Formula & Symmetry & Functional & Remark & Result \\
\hline
Au$_2$CuSn$_4$ & C2/m, no. 12 & r²SCAN & - & unit-cell volume 315.1 Å³; number of atoms in the cell 14; volume per atom 22.51 Å³ \\
quadruple perovskite YCu$_3$Co$_4$O$_{12}$ & - & r²SCAN & - & unit-cell volume 354.8 Å³; number of formula units Z 2 \\
SrMnO$_4$ & Pnma, no. 62 & r²SCAN & - & unit-cell volume 356.9 Å³; number of formula units Z 4; volume per atom 14.87 Å³ \\
SnCdO$_2$ & Cm, no. 8 & LDA & - & unit-cell volume (16 atoms) 236.1 Å³ \\
TiZr2HfSi4 & Pmm2 & GGA-PBEsol & - & unit-cell volume 134.6 Å³; number of formula units Z 1; volume per atom 16.83 Å³ \\
PtNiGe$_2$ & P2$_1$/m, no. 11 & LDA & - & unit-cell volume (Z = 2) 116.0 Å³ \\
Y$_3$PdAg$_2$ & P4/mmm, no. 123 & mBEEF & - & unit-cell volume (Z = 1) 139.0 Å³; volume per atom 23.16 Å³ \\
LiTlCl2 & Cmcm & r²SCAN & - & unit-cell volume 411.4 Å³; number of atoms in the cell 16; volume per atom 25.71 Å³ \\
MgPd6Pb & Fm-3m & r²SCAN & - & unit-cell volume 514.2 Å³; number of atoms in the cell 32; volume per atom 16.07 Å³ \\
Na2Ta2Se3S & P3m1 & PET-OMat-S (machine-learned potential) & - & unit-cell volume 159.6 Å³; number of formula units Z 1 \\
LaKO2 & P63/mmc & GGA-PBEsol & - & unit-cell volume (Z = 2) 173.7 Å³; volume per atom 21.72 Å³ \\
WC-type HfS & P$\bar{6}$m2, no. 187 & SevenNet-0 (machine-learned potential) & - & unit-cell volume (2 atoms) 34.45 Å³ \\
Cd$_4$BeS$_5$ & R3m, no. 160 & r²SCAN & - & unit-cell volume (hexagonal axes, 30 atoms) 696.3 Å³ \\
Nb$_3$CuAu$_2$Zn$_6$ & Cmmm, no. 65 & MACE-MPA-0 (machine-learned potential) & - & unit-cell volume 374.2 Å³; number of formula units Z 2 \\
B2 MgAg & - & r²SCAN & - & unit-cell volume (Z = 1) 35.92 Å³ \\
NiMo3Te4 & P-1 & GGA-PBE & - & unit-cell volume 371.8 Å³; number of formula units Z 2; volume per atom 23.24 Å³ \\
clausthalite (PbSe) & - & r²SCAN & - & unit-cell volume (8 atoms) 235.8 Å³ \\
Be$_2$CdSe$_3$ & Cc, no. 9 & OFR2 & - & unit-cell volume (Z = 4) 485.0 Å³; volume per atom 20.21 Å³ \\
Hf$_2$MoWFe$_8$ & P3m1, no. 156 & GGA-PBEsol & doubtful & unit-cell volume 149.3 Å³; number of formula units Z 1 \\
CaSi$_2$ & Fm$\bar{3}$m, no. 225 & GGA-PBEsol & - & unit-cell volume 275.8 Å³; number of atoms in the cell 12 \\
RbYIn$_2$F$_6$ & R3, no. 146 & LDA & doubtful: it relaxed to a cell whose proportions differ from the given one's by over 8% & unit-cell volume (hexagonal axes) 552.4 Å³; number of formula units Z 3 \\
Co$_5$NiCu & I4mm, no. 107 & r²SCAN & - & unit-cell volume (Z = 2) 152.7 Å³ \\
Co4Ni16OsPt19 & I-4 & r²SCAN & - & unit-cell volume 1053 Å³; number of formula units Z 2 \\
Ga2Al3BN6 & R3 & PET-OMat-S (machine-learned potential) & - & unit-cell volume (hexagonal axes, 36 atoms) 363.0 Å³ \\